[r²SCAN+rVV10] CrO2F2 (P21/c): layer exfoliation energy = 16.5 meV/Å², energy cost per atom of exfoliating a layer = 35 meV per atom, ionisation energy of the monolayer = 9.26 eV, electron affinity of an isolated layer = 6.15 eV
[r²SCAN+rVV10] Cr₁₄GaTe₂₈ (P3̄): layer exfoliation energy = 30.3 meV/Å², E_exf (no vdW term) = 12.2 meV/Å²
[r²SCAN+rVV10] Ir₂La₄Te (R3̄m): layer exfoliation energy = 48.6 meV/Å², energy cost per atom of exfoliating a layer = 109 meV per atom, E_exf (lower-energy stacking) = 50.4 meV/Å², monolayer DOS at EF = 0.48 per eV per atom, work function of the layer = 2.59 eV
[r²SCAN+U+rVV10] MgV8O20 (Pm): layer exfoliation energy = 27.2 meV/Å², energy cost per atom of exfoliating a layer = 33 meV per atom, ionisation energy of the monolayer = 7.04 eV, electron affinity of an isolated layer = 6.81 eV
[r²SCAN+D3] TeS2 (R-3m): layer exfoliation energy = 19.2 meV/Å²
[r²SCAN+rVV10] CmSeI (Pmmn): layer exfoliation energy = 12.2 meV/Å², energy cost per atom of exfoliating a layer = 51 meV per atom, ionisation energy of the monolayer = 6.53 eV
[r²SCAN+rVV10] ordered Hf₀.₅Zr₀.₅Se₂ (C2/m): layer exfoliation energy = 16.6 meV/Å², energy cost per atom of exfoliating a layer = 68 meV per atom, E_exf (lower-energy stacking) = 18.9 meV/Å²
[r²SCAN+U+rVV10] FeSb2F12 (P-1): layer exfoliation energy = 18.0 meV/Å², energy cost per atom of exfoliating a layer = 29 meV per atom, ionisation energy of the monolayer = 8.07 eV, electron affinity of an isolated layer = 5.55 eV
[r²SCAN+rVV10] indium(III) bromide (R3̄): layer exfoliation energy = 11.7 meV/Å², energy cost per atom of exfoliating a layer = 57 meV per atom, ionisation energy of the monolayer = 7.63 eV, electron affinity of an isolated layer = 4.04 eV
[r²SCAN+D3] aluminum monosulfide (P6₃/mmc), orbitals: Al S: layer exfoliation energy = 16.0 meV/Å², Al s contribution to the monolayer valence band maximum = 10 %, Al p contribution to the monolayer valence band maximum = 25 %, S s contribution to the monolayer valence band maximum = 0.00 %, S p contribution to the monolayer valence band maximum = 62 %, Al s-projected share of the lowest unoccupied states of the isolated monolayer = 5 %
[r²SCAN+rVV10] CuBa (R3̄m): layer exfoliation energy = 38.9 meV/Å², energy cost per atom of exfoliating a layer = 165 meV per atom, monolayer DOS at EF = 0.88 per eV per atom, work function of the layer = 2.85 eV, monolayer thickness excluding van der Waals radii = 4.12 angstrom
[r²SCAN+rVV10] Ni₂TaSe₃ (P2₁/m): layer exfoliation energy = 22.8 meV/Å²